Calculated properties

trigonal SrSbAsO₆ in P312, no. 149
functional: r²SCAN
energy above hull: 17 meV/atom
cohesive energy: 4.69 eV/atom
density: 5.19 g/cm³
formation energy with spin-orbit coupling: -1.985 eV/atom

monoclinic SrVI₄ in C2/m, no. 12
functional: r2SCAN+U+rVV10
energy above hull: 49 meV/atom
density: 4.65 g/cm³
formation energy with spin-orbit coupling: -1.291 eV/atom

BiInSn2S5 in Cmc21
functional: r2SCAN+rVV10
energy above hull: 62 meV/atom
cohesive energy: 3.57 eV/atom
density: 5.34 g/cm³
formation energy with spin-orbit coupling: -0.474 eV/atom

trigonal BaCo₂P₂ in P3₂21, no. 154
functional: r²SCAN
energy above hull: 236 meV/atom
cohesive energy: 4.28 eV/atom
density: 6.04 g/cm³

monoclinic Sr₈PtSi₂O₁₄ in C2, no. 5
functional: r²SCAN
energy above hull: 3 meV/atom
cohesive energy: 5.70 eV/atom
density: 5.35 g/cm³
formation energy with spin-orbit coupling: -2.941 eV/atom

trigonal NaIrTl₂H₆ in P3̄m1, no. 164
functional: r²SCAN
energy above hull: 52 meV/atom
cohesive energy: 2.77 eV/atom
density: 7.15 g/cm³
formation energy with spin-orbit coupling: -0.106 eV/atom

MgTiNi2Bi2 in I-42d
functional: r²SCAN
energy above hull: 0.0 meV/atom
cohesive energy: 3.70 eV/atom
density: 8.86 g/cm³
formation energy with spin-orbit coupling: -0.280 eV/atom

tetragonal Sr₃Zr₂O₇ in I4/mmm, no. 139
functional: r²SCAN
energy above hull: 37 meV/atom
cohesive energy: 6.51 eV/atom
density: 5.16 g/cm³

monoclinic HfTi₂O₆ in C2/m, no. 12
functional: r²SCAN
energy above hull: 62 meV/atom
cohesive energy: 7.06 eV/atom
density: 5.95 g/cm³
formation energy with spin-orbit coupling: -3.421 eV/atom

TlHg3Cl7 in C2/m
functional: r2SCAN+rVV10
energy above hull: 22 meV/atom
cohesive energy: 2.16 eV/atom
density: 5.99 g/cm³
formation energy with spin-orbit coupling: -0.883 eV/atom

triclinic ScTi₂VO₆ in P1, no. 1
functional: r2SCAN+U
energy above hull: 26 meV/atom
density: 4.39 g/cm³

monoclinic Y₃Ga₃V₂O₁₂ in C2/c, no. 15
functional: r2SCAN+U
energy above hull: 0.0 meV/atom
density: 5.44 g/cm³

monoclinic C₁₇H₁₂O₅ in P2₁, no. 4
functional: r2SCAN+rVV10
energy above hull: 285 meV/atom
cohesive energy: 5.30 eV/atom
density: 1.58 g/cm³

cubic Cs₂AgVBr₆ in Fm3̄m, no. 225
functional: r2SCAN+U+rVV10
energy above hull: 5 meV/atom
density: 4.84 g/cm³

KTlMgF4 in I4mm
functional: r²SCAN
energy above hull: 33 meV/atom
cohesive energy: 4.23 eV/atom
density: 5.25 g/cm³
formation energy with spin-orbit coupling: -3.033 eV/atom

orthorhombic Rb₂B₂P₂S₉ in Pmn2₁, no. 31
functional: r2SCAN+rVV10
energy above hull: 0.0 meV/atom
cohesive energy: 3.99 eV/atom
density: 2.54 g/cm³